DFT results

- LuTeCl (P4/nmm): PBEsol+U conventional cell volume (Z = 2) 140.6 Å³, volume per atom 23.44 Å³